Calculated properties

Crystal & Space group & Method & Remark & Result \\
\hline
CuScGaF7 & P-1 & DFT-HSE06 & - & computed direct band gap 3.90 eV; computed band gap with SOC 3.88 eV \\
Y$_{4}$NiS$_{3}$ & P2/c, #13 & DFT-r2SCAN & - & unscreened Drude plasma energy 1.93 eV; minimum unscreened plasma energy over polarizations 1.65 eV; ħω of the lowest plasmon 16.73 eV; solar absorptance of an opaque sample 56 %; VLT (10 nm film) 49 %; hyperbolic bandwidth 0.00 eV \\
Ta$_{2}$O$_{5}$ & Cm, #8 & DFT-r2SCAN & signs depend on the cell's orientation & nonlinear optical coefficient d$_{33}$ 2.73 pm/V; nonlinear optical coefficient d$_{31}$ 1.22 pm/V; nonlinear optical coefficient d$_{11}$ 1.18 pm/V; nonlinear optical coefficient d$_{32}$ 0.76 pm/V; nonlinear optical coefficient d$_{13}$ -0.09 pm/V; nonlinear optical coefficient d$_{12}$ 0.01 pm/V \\
K$_{2}$SnI$_{4}$ & Cmmm, #65 & r2SCAN+rVV10 & - & K-site V$_{zz}$ -0.66 ×10²¹ V/m²; (V$_{xx}$ − V$_{yy}$)/V$_{zz}$ at the K site 0.25; abs(C$_{Q}$) for K 0.969 MHz; highest pure quadrupole resonance frequency of potassium 0.490 MHz; Sn-site V$_{zz}$ 1.19 ×10²¹ V/m²; (V$_{xx}$ − V$_{yy}$)/V$_{zz}$ at the Sn site 0.74 \\